First-principles data

PBEsol gives V2Au3N (P-3m1) a ρ(300 K) of 11.1 uOhm cm.